Formula & System & Functional & Remark & Result \\
\hline
amorphous O$_{66.67}$Hf$_{16.67}$Si$_{16.67}$ & S$_{\mathrm{Hf}}$ & DFT-HSE06 & this method missed its lab check; a learned potential made the glass & spread (1σ) across sites of the vertical defect level above E$_{v}$ for charge +1 to 0 0.14 eV; spread (1σ) across sites of the vertical defect level above E$_{v}$ for charge -1 to 0 0.54 eV \\
amorphous O$_{62.5}$Al$_{25}$Hf$_{12.5}$ & Cu$_{\mathrm{Hf}}$ & DFT-HSE06 & this method missed its lab check; a learned potential made the glass & spread (1σ) across sites of the vertical defect level above E$_{v}$ for charge -1 to -2 0.35 eV; spread (1σ) across sites of the vertical defect level above E$_{v}$ for charge -2 to -1 0.44 eV; spread (1σ) across sites of the vertical defect level above E$_{v}$ for charge -3 to -2 1.03 eV \\
amorphous N$_{57.14}$Si$_{42.86}$ & S$_{\mathrm{N}}$ & DFT-HSE06 & this method missed its lab check in oxides; a learned potential made the glass; only 3 of 6 sites gave a value & spread (1σ) across sites of the vertical defect level above E$_{v}$ for charge +1 to 0 0.28 eV; spread (1σ) across sites of the vertical defect level above E$_{v}$ for charge 0 to +1 0.68 eV; spread (1σ) across sites of the vertical defect level above E$_{v}$ for charge 0 to -1 0.71 eV \\
amorphous Al2O3 & Si on O's site & DFT-HSE06 & this method missed its lab check; a learned potential made the glass; only 2 of 6 sites gave a value & spread (1σ) across sites of the vertical defect level above E$_{v}$ for charge 0 to -1 0.22 eV \\
amorphous HfO2 & Pt on Hf's site & DFT-HSE06 & this method missed its lab check; a learned potential made the glass & spread (1σ) across sites of the vertical defect level above E$_{v}$ for charge -3 to -2 0.50 eV; spread (1σ) across sites of the vertical defect level above E$_{v}$ for charge -3 to -4 0.50 eV; spread (1σ) across sites of the vertical defect level above E$_{v}$ for charge -4 to -3 0.26 eV \\
amorphous O$_{57.14}$Al$_{28.57}$Mg$_{14.29}$ & W$_{\mathrm{Al}}$ & DFT-HSE06 & this method missed its lab check; a learned potential made the glass; only 3 of 6 sites gave a value; often inside a band & spread (1σ) across sites of the vertical defect level above E$_{v}$ for charge 0 to -1 0.28 eV \\
amorphous O$_{62.5}$Al$_{25}$Si$_{12.5}$ & W$_{\mathrm{Al}}$ & DFT-HSE06 & this method missed its lab check; a learned potential made the glass; HSE06 spreads holes too much in silica & spread (1σ) across sites of the vertical defect level above E$_{v}$ for charge +2 to +1 0.34 eV; spread (1σ) across sites of the vertical defect level above E$_{v}$ for charge +1 to +2 0.31 eV; spread (1σ) across sites of the vertical defect level above E$_{v}$ for charge +1 to 0 0.23 eV; spread (1σ) across sites of the vertical defect level above E$_{v}$ for charge 0 to +1 0.18 eV; spread (1σ) across sites of the vertical defect level above E$_{v}$ for charge -1 to 0 0.45 eV \\
amorphous O$_{45.45}$Hf$_{18.18}$Si$_{18.18}$N$_{18.18}$ & Se$_{\mathrm{Si}}$ & DFT-HSE06 & this method missed its lab check in oxides; a learned potential made the glass; only 3 of 6 sites gave a value & spread (1σ) across sites of the vertical defect level above E$_{v}$ for charge 0 to -1 0.17 eV \\
amorphous O$_{63.64}$Zr$_{18.18}$Al$_{18.18}$ & vanadium atom occupying a zirconium site & DFT-HSE06 & this method missed its lab check; a learned potential made the glass; only 3 of 6 sites gave a value; often inside a band & spread (1σ) across sites of the vertical defect level above E$_{v}$ for charge -1 to -2 0.20 eV \\
amorphous Si$_{40}$N$_{40}$O$_{20}$ & Cu$_{\mathrm{Si}}$ & DFT-HSE06 & this method missed its lab check in oxides; a learned potential made the glass; only 3 of 6 sites gave a value & spread (1σ) across sites of the vertical defect level above E$_{v}$ for charge -1 to 0 0.06 eV \\
a-O-In-Ga-Zn (14.3 at.% In, 14.3 at.% Ga and 14.3 at.% Zn, balance O) & Sr-for-Zn substitution (Sr$_{\mathrm{Zn}}$) & DFT-HSE06 & this method missed its lab check; a learned potential made the glass; only 2 of 6 sites gave a value & spread (1σ) across sites of the vertical defect level above E$_{v}$ for charge +1 to 0 0.38 eV \\
amorphous O$_{60}$Sr$_{20}$Ti$_{20}$ & N$_{\mathrm{i}}$ & DFT-HSE06 & this method missed its lab check; a learned potential made the glass & spread (1σ) across sites of the vertical defect level above E$_{v}$ for charge +1 to 0 0.47 eV; spread (1σ) across sites of the vertical defect level above E$_{v}$ for charge 0 to +1 0.39 eV; spread (1σ) across sites of the vertical defect level above E$_{v}$ for charge 0 to -1 0.23 eV; spread (1σ) across sites of the vertical defect level above E$_{v}$ for charge -1 to 0 0.34 eV; spread (1σ) across sites of the vertical defect level above E$_{v}$ for charge -2 to -1 0.28 eV; spread (1σ) across sites of the vertical defect level above E$_{v}$ for charge -2 to -3 0.53 eV \\
amorphous O$_{60}$Sc$_{40}$ & Zr$_{\mathrm{Sc}}$ & DFT-HSE06 & this method missed its lab check; a learned potential made the glass & spread (1σ) across sites of the vertical defect level above E$_{v}$ for charge 0 to +1 0.29 eV; spread (1σ) across sites of the vertical defect level above E$_{v}$ for charge -1 to 0 0.28 eV \\
amorphous O$_{75}$W$_{25}$ & Ce$_{\mathrm{W}}$ & DFT-HSE06 & this method missed its lab check; a learned potential made the glass; only 3 of 6 sites gave a value & spread (1σ) across sites of the vertical defect level above E$_{v}$ for charge -1 to -2 0.19 eV \\